Simulation summary

Task: estimate the DFT (PBEsol) result for monoclinic AgNb$_{3}$O$_{8}$ [No. 15].
Answer: cell volume V (48 atoms) 593.0 Å³

Task: estimate the r2SCAN meta-GGA result for tetragonal FeGa$_{2}$Al [No. 84].
Answer: volume of the unit cell (Z = 8) 493.1 Å³

Q: What does PET-OMat-S (machine-learned potential) give for CoNi7 [P-6m2]?
A: The unit cell volume is 86.52 Å³, the number of atoms in the cell is 8 and the volume per atom is 10.82 Å³.

Q: What does GFN1-xTB (tight binding) give for tetragonal CoNi$_{4}$Si$_{10}$ [No. 139]?
A: The unit cell volume (30 atoms) is 439.7 Å³.

Q: What does r2SCAN meta-GGA give for γ-TiAl [P4/mmm]?
A: The cell volume is 32.10 Å³, the number of formula units Z is 1 and the volume per atom is 16.05 Å³.

Task: estimate the r2SCAN meta-GGA result for orthorhombic Zr$_{2}$Cr$_{3}$Si$_{5}$ [No. 69].
Answer: unit cell volume (40 atoms) 606.8 Å³

Q: What does DFT (PBEsol) give for rhombohedral HgCdSTe [No. 160]?
A: The unit-cell volume (hexagonal axes) is 708.2 Å³ and the number of formula units Z is 6.

Q: What does DFT (PBEsol) give for tetragonal HfCu$_{6}$Sb [No. 123]?
A: The unit cell volume (8 atoms) is 112.1 Å³ and the volume per atom is 14.01 Å³.

Task: estimate the PET-OMAD-S (machine-learned potential) result for Mg3ZnO4 [P4/mmm].
Answer: unit cell volume (8 atoms) 75.76 Å³

Task: estimate the MEAM (force field) result for tetragonal Pd$_{5}$Cu$_{4}$ [No. 139].
Answer: volume of the conventional unit cell 233.4 Å³ and number of formula units Z 2

Task: estimate the r2SCAN meta-GGA result for rhombohedral KBrF$_{2}$ [No. 166].
Answer: unit-cell volume (hexagonal axes) 285.2 Å³ and number of formula units Z 3

Q: What does r2SCAN meta-GGA give for Sc5SiSe5 [Cm]?
A: The cell volume is 486.4 Å³ and the number of formula units Z is 2.

Task: estimate the DFT (PBEsol) result for monoclinic Ni$_{2}$SnPb$_{7}$ [No. 5].
Answer: conventional cell volume (Z = 2) 527.9 Å³

Task: estimate the r2SCAN meta-GGA result for monoclinic Ca$_{4}$PdN [No. 15].
Answer: volume of the conventional unit cell 606.7 Å³, number of formula units Z 4 and volume per atom 25.28 Å³

Q: What does DFT (PBE) give for trigonal Hf$_{4}$Mo$_{2}$BN [No. 164]?
A: The unit cell volume (8 atoms) is 128.4 Å³ and the volume per atom is 16.05 Å³.

Q: What does optB86b-vdW give for TlSbF8 [Cmmm]?
A: The cell volume V (20 atoms) is 296.0 Å³ and the volume per atom is 14.80 Å³.